Formula	Symmetry	System	Method	Remark	Result
Ag2MgPd	P4/mmm	-	r2SCAN	-	C11 143 GPa; C12 94.5 GPa; C13 88.1 GPa; C33 143 GPa; C44 58.8 GPa; C66 60.8 GPa
Be3Fr2S4	Ibam	-	r2SCAN	-	formation energy from the elements -1.2 eV atom⁻¹
MnRbTe2	I-4m2	-	r2SCAN+rVV10	metallic, and in good metals electrons carry most of the heat	Pugh ratio (K/G) 2.52; speed of sound (longitudinal) 2.84 km s⁻¹; transverse sound velocity 1.45 km s⁻¹; average sound velocity 1.62 km s⁻¹; θ_D 148 K; minimum lattice thermal conductivity 0.30 W/(m·K)
2H-LaBr2	P63/mmc	-	r2SCAN+rVV10	-	d_NN(La–Br) 3.05 Å
Ag2SeTe2	C2/m	-	r2SCAN	-	formation energy from the elements 0.0 eV atom⁻¹
TaNb2AsBi2	Imm2	-	r2SCAN	-	lowest zone-center optical phonon frequency (negative if imaginary) 29.06 1/cm
Pb5Rh4	Fmmm	-	r2SCAN	-	reflectance at 450 nm 51 %; reflectance at 550 nm 56 %; reflectance at 633 nm 61 %; reflectance at 650 nm 62 %
ordered Al2As0.5Sb0.5Bi	P2/m	under 2 GPa	HSE06	-	theoretical VBM–CBM gap 0.0 eV
OS3Si2	C2	+3% (010) biaxial strain, out-of-plane dimension fixed	PBEsol	-	strain energy per atom 9.365 meV per atom; avg. in-plane stress (+ = tension) 2.335 GPa
CdCsErSe3	Cmcm	-	r2SCAN+rVV10	-	d_NN(Cd–Se) 2.59 Å; d_NN(Er–Se) 2.87 Å; d_NN(Cs–Se) 3.60 Å
ordered WS1.5Te0.5	-	atomically thin sheet	HSE06	doubtful	conduction band minimum below the vacuum level 4.1 eV
P4/mmm TiAl(101) on Cmc21 Gd3GaO6(110)	-	-	r2SCAN+rVV10 with HSE06 band edges	this method failed a lab check: a barrier's change between two metals on one substrate; 4f levels left out	electron barrier height 1.64 eV; hole barrier height 3.69 eV
Ga2Ge2In	I4/mmm	-	r2SCAN	-	spectral width of the indefinite-permittivity range 0.00 eV; mean interband ε″ (800–2500 nm) 50
Cs4La3PuS8	R-3m	-	r2SCAN+rVV10 shifted to the HSE06 gap	-	theoretical optical absorption onset relative to E_g 0.33 eV; lowest photon energy with direct absorption coefficient α_dir ≥ 10 μm⁻¹ 4.55 eV; linear absorption coefficient (direct transitions, 589 nm) 0.00 per μm; ideal PCE at 0.5 μm absorber thickness (direct transitions only) 5.8 %
F6Ra2Sr	Immm	-	r2SCAN + SOC	-	r²SCAN bandgap including SOC 6.55 eV
YPtSbO6	P312	-	r2SCAN, quasi-harmonic to first order	-	r²SCAN orientation-averaged coefficient of linear thermal expansion at 300 K 4.0 ppm/K; average linear thermal expansion coefficient from 300 to 1000 K calculated with r2SCAN 5.2 ppm/K; average Grüneisen parameter at 300 K (r2SCAN) 0.78; α_V B_T (300 K, r²SCAN) 1.86 MPa/K
MgHf4Se8	C2/m	-	r2SCAN	-	D(E_F) with spin-orbit interaction 0.33 per eV per atom
MgPtTe2	Immm	-	r2SCAN+rVV10	-	imaginary part of the interband dielectric function at 3 eV 11; imaginary part of the interband dielectric function at 5 eV 9.6
CdK2O4Sn(010) surface	Pmn21	-	r2SCAN+rVV10	-	E_vac − E_VBM (semilocal DFT) 4.23 eV; surface semilocal EA 2.15 eV
P21/m Pt6Si5(001) on R3m GeTe(11-20)	-	-	r2SCAN+rVV10	this method failed a lab check: work of separation	work of separation 1.52 J/m2
Cu3MnS4	P-43m	-	r2SCAN	-	density of states effective mass for electrons 8.4 m_0; effective density of states in the conduction band at 300 K 6.1e+20 cm⁻³; CB1–CB2 separation within the CBM spin channel 0.00 eV; hole effective mass m_p* 1.0 m_0; m_h* (DOS) 1.6 m_0; effective DOS N_v (T = 300 K) 4.9e+19 cm⁻³
AuInGe2O6	R3	-	SCAN+rVV10	-	density of states within about 0.2 eV of the Fermi energy 0.264 states/eV per atom
Ac5Ge8	C2/c	-	HSE06	-	net magnetic moment μ 0.0 μB/atom
Ba2Bi5In2	P4/mmm	-	r2SCAN+rVV10	-	unscreened free-carrier plasma energy ħω_p 4.56 eV; minimum unscreened plasma energy over polarizations 3.29 eV; energy of the lowest plasmon mode 11.03 eV; −ε_1/ε_2 at 633 nm 0.50; opaque-surface solar absorptance α_sol 33 %; visible transmittance T_vis at a film thickness of 10 nm 24 %
zinc dicyanamide (ZnC4N6)	Pnma	hole-type charge carriers	r2SCAN + SOC	The holes are so heavy that they may hop rather than move in bands, which the calculation assumes	maximum S²σ/τ at 300 K 12 ×10¹⁰ W/(m K² s); maximum S²σ/τ at 600 K 12 ×10¹⁰ W/(m K² s); maximum S²σ/τ at 900 K 12 ×10¹⁰ W/(m K² s)
BiK3MgO6Zn	C2	-	r2SCAN	-	cell volume per atom 14 Å3/atom
AlCu4La	Cmmm	-	r2SCAN	-	shear elastic modulus 44 GPa; modulus of elasticity in tension 115 GPa
Al5Ni2	C2/c	-	r2SCAN	metallic, and in good metals electrons carry most of the heat	Pugh ratio (K/G) 2.09; speed of sound (longitudinal) 6.80 km s⁻¹; transverse sound velocity 3.68 km s⁻¹; average sound velocity 4.10 km s⁻¹; θ_D 505 K; minimum lattice thermal conductivity 1.3 W/(m·K)
Rh(111)/delafossite-type CuAlO2(01−12) stack	-	-	r2SCAN+rVV10	this method failed a lab check: a work of adhesion's change between two substrates	work of separation 1.55 J/m2; work of adhesion (limited to the metal's work of cohesion) 1.55 J/m2; Young's contact angle 115 °
CaSbS2F	P4/nmm	-	r2SCAN+rVV10	-	dE_g/dP -39.1 meV/GPa; theoretical dE_g/d ln V 2.20 eV; theoretical rate of change of the minimum vertical gap with the natural logarithm of volume 2.20 eV; hydrostatic bulk modulus 56.4 GPa
cadmium silicon arsenide (CdSiAs2)	P-4m2	Al_Si center, 1 of 8 replaced	LDA	-	density of states within about 0.4 eV of the Fermi energy 0.255 states/eV per atom
Au2Mg4Zn	R-3m	-	r2SCAN	-	Au 5d partial density of states at the Fermi level per eV per Au atom 0.032; Zn 3d partial density of states at the Fermi level per eV per Zn atom 0.004